Calculated properties

BaCa$_2$ZnS$_4$ (No. 63)
functional: r2SCAN
unit cell volume: 776.0 Å³
number of atoms in the cell: 32

Hf$_2$Zn (No. 139)
functional: HSE06
unit cell volume (Z = 2): 119.8 Å³

GeSi$_3$ (No. 160)
functional: r2SCAN
unit cell volume (hexagonal axes): 248.7 Å³
number of atoms in the cell: 12

Cs$_2$Ce$_2$Se$_5$ (No. 64)
functional: r2SCAN+rVV10
unit cell volume (Z = 4): 1124 Å³

HfSnSi2O8 (Pmmm)
functional: MACE-MPA-0 (machine-learned potential)
unit cell volume (12 atoms): 125.9 Å³

V$_2$Mn (No. 139)
functional: optB88-vdW
unit cell volume: 73.21 Å³
number of atoms in the cell: 6

MgSiO$_3$ (No. 62)
functional: PBE
unit cell volume: 168.0 Å³
number of atoms in the cell: 20
volume per atom: 8.401 Å³

Cs$_2$Pd$_2$Pt (No. 156)
functional: r2SCAN
unit cell volume: 206.8 Å³
number of atoms in the cell: 5

GaAlP$_2$ (No. 156)
functional: PBEsol+D3(BJ)
unit cell volume: 79.04 Å³
number of formula units Z: 1

Pr$_3$YN$_4$ (No. 217)
functional: r2SCAN
unit cell volume (Z = 8): 1086 Å³

Ag$_2$BeSnTe$_4$ (No. 82)
functional: r2SCAN+rVV10
unit cell volume: 476.5 Å³
number of atoms in the cell: 16
volume per atom: 29.78 Å³

BaP$_3$ (No. 12)
functional: r2SCAN
unit cell volume (Z = 4): 394.6 Å³

Ni$_3$Pt$_4$Cu (No. 123)
functional: EAM (force field)
unit cell volume (Z = 1): 101.2 Å³

CaMgGe$_2$P$_4$ (No. 82)
functional: PBEsol
remark: doubtful: it relaxed to a cell whose proportions differ from the given one's by over 8%
unit cell volume: 353.5 Å³
number of atoms in the cell: 16
volume per atom: 22.09 Å³

KMn$_3$O$_6$ (No. 40)
functional: r2SCAN
unit cell volume (Z = 4): 559.6 Å³
volume per atom: 13.99 Å³

LaTiOsO$_6$ (No. 149)
functional: r2SCAN
unit cell volume (Z = 1): 120.4 Å³

36H-SiC (P3m1)
functional: r2SCAN
unit cell volume: 743.9 Å³
number of atoms in the cell: 72

HgZnS2 (P3m1)
functional: PBE
unit cell volume: 93.57 Å³
number of formula units Z: 1

TiV$_3$Mn$_4$ (No. 69)
functional: PET-OMat-S (machine-learned potential)
unit cell volume (Z = 8): 779.2 Å³
volume per atom: 12.18 Å³

Y$_2$ScWHf$_3$N$_8$ (No. 12)
functional: PBEsol
unit cell volume: 374.5 Å³
number of atoms in the cell: 30

NaLuCo$_4$O$_8$ (No. 216)
functional: r2SCAN
unit cell volume (56 atoms): 578.6 Å³

Mg$_4$In$_2$N (No. 141)
functional: r2SCAN
unit cell volume (28 atoms): 508.2 Å³

TaNbMoSi6 (P2)
functional: PBE
unit cell volume (Z = 1): 128.9 Å³
volume per atom: 14.32 Å³

VFeF6 (R-3)
functional: r2SCAN
remark: doubtful: the run may have ended in a false, metastable or unconverged electronic or spin state
unit cell volume (hexagonal axes, 24 atoms): 340.8 Å³

Ge$_5$S$_2$Se$_2$Te (No. 160)
functional: r2SCAN
unit cell volume (hexagonal axes, 30 atoms): 702.6 Å³
volume per atom: 23.42 Å³

PdNi$_2$Al$_3$ (No. 123)
functional: HSE06
unit cell volume: 75.62 Å³
number of formula units Z: 1
volume per atom: 12.60 Å³

BiO$_2$ (No. 225)
functional: MS-B86bl
unit cell volume (12 atoms): 166.3 Å³
volume per atom: 13.86 Å³

MoWCo6 (P-6m2)
functional: PBEsol
unit cell volume: 88.75 Å³
number of formula units Z: 1
volume per atom: 11.09 Å³

TiPd$_7$Pb$_2$ (No. 139)
functional: r2SCAN
unit cell volume (20 atoms): 344.0 Å³
volume per atom: 17.20 Å³

ScHfFe$_4$ (No. 216)
functional: PBE
unit cell volume: 339.4 Å³
number of formula units Z: 4

Pb2BiI (R-3m)
functional: PBEsol
unit cell volume (hexagonal axes): 430.1 Å³
number of formula units Z: 3
volume per atom: 35.85 Å³

TlPb$_6$S$_7$ (No. 148)
functional: r2SCAN
unit cell volume (hexagonal axes): 1111 Å³
number of atoms in the cell: 42